First-principles data

Task: estimate the r2SCAN+rVV10 result for C<sub>18</sub>H<sub>15</sub>BrO<sub>3</sub> (P2<sub>1</sub>).
Answer: hole mass (along a) 3.1 m_e and hole mass (along b) 4.0 m_e

Task: estimate the DFT-r2SCAN result for CaCuO<sub>2</sub> (Cmmm).
Answer: mean on site force constant (Ca) 116 N/m, mean on site force constant (Cu) 238 N/m and mean on site force constant (O) 152 N/m

Task: estimate the r2SCAN+SOC result for Sr<sub>3</sub>Ga<sub>2</sub>P<sub>4</sub> (Pnnm) (remark: The undoped crystal's own electrons and holes change the coefficient by 10 μV/K or more up to 10¹⁹ per cm³ at 900 K, and the second set's often at heavier doping and lower temperature too. Those values hang on the gap, and on giving electrons and holes the same relaxation time. r2SCAN usually makes a gap too narrow. HSE06 gives these bands a gap of 1.20 eV).
Answer: undoped carriers of each sign (600 K) 2.9e+16 per cm³ and undoped carriers of each sign (900 K) 7.5e+17 per cm³

Q: What does HSE06+SOC give for electrons in the conduction band of Sc<sub>2</sub>MoO<sub>6</sub> (P4<sub>2</sub>/mnm)?
A: The Seebeck coefficient at 900 K (doping 1e+18 per cm³) is -795 μV/K, the Seebeck coefficient at 900 K (doping 1e+19 per cm³) is -597 μV/K, the Seebeck coefficient at 900 K (doping 1e+20 per cm³) is -399 μV/K and the Seebeck coefficient at 900 K (doping 1e+21 per cm³) is -209 μV/K.